- Ti₃Zn₅ [Pmmm, orthorhombic]: AM05 net moment per formula unit 0.00 μB
- Pd3Tl4Pb2 [P6/mmm]: DFT-r2SCAN total spin moment per formula unit 0.00 μB
- AlB₂O₆Y [C2/c, monoclinic]: DFT-r2SCAN net moment per formula unit 0.00 μB
- Ce3V2N6 [I4/mmm]: DFT-r2SCAN total spin moment per formula unit 0.00 μB
- ScSnS3 [P3112]: DFT-r2SCAN magnetic moment per formula unit 0.00 μB
- Fe₉MnN₃Ti₂ [P3̄m1, trigonal]: RPBE (remark: another spin order may be lower) magnetic moment 8.39 μB/formula unit
- CrNaO₅S [C2/c, monoclinic]: DFT-r2SCAN magnetic moment per formula unit 0.00 μB
- scheelite-type calcium molybdate [I4₁/a, tetragonal]: DFT-r2SCAN total magnetic moment 0.00 μB per formula unit
- MgGa2Se4 [I-4]: DFT-r2SCAN net magnetic moment 0.00 μB per formula unit
- rucklidgeite (Bi₂PbTe₄): r2SCAN+rVV10 magnetic moment 0.00 μB/formula unit
- BaO₆Ru₂Sr [Imm2, orthorhombic]: OFR2 (remark: another spin order may be lower) magnetic moment per formula unit 3.88 μB
- As₂S₂Se [C2/c, monoclinic]: r2SCAN+rVV10 total magnetic moment 0.00 μB/formula unit
- L12-ordered IrMn₃: DFT-r2SCAN net moment 3.70 μB/formula unit
- MnNb₃Te₆ [P6₃22, hexagonal]: r2SCAN+rVV10 net magnetic moment 0.00 μB/formula unit
- BaF₇NiRb [Cc, monoclinic]: r2SCAN+U magnetic moment 0.00 μB per formula unit
- PdPtTe₄ [P3̄m1, trigonal]: DFT-r2SCAN total magnetic moment 0.00 μB per formula unit
- Li3CrMnP2 [Pccm]: DFT-r2SCAN total spin moment per formula unit 0.00 μB
- CaO₉P₃ [C222₁, orthorhombic]: DFT-r2SCAN magnetic moment per formula unit 1.00 μB
- MoNZr [P4/mmm, tetragonal]: DFT-r2SCAN net magnetic moment 0.00 μB per formula unit
- O₄VW [P1̄, triclinic]: r2SCAN+U total magnetic moment 0.00 μB per formula unit
- Ba₂MnO₆Te [I4/mmm, tetragonal]: HISS (remark: not the ground state) net moment 5.0 μB/formula unit
- Mg30FeVO32 [P4/mmm]: r2SCAN+U net moment per formula unit 7.00 μB
- Na2CdIrCl8 [P2/m]: r2SCAN+rVV10 total magnetic moment per formula unit 0.00 μB
- Cl₈Fe₂NaTl [C2/m, monoclinic]: r2SCAN+U+rVV10 total magnetic moment 0.00 μB per formula unit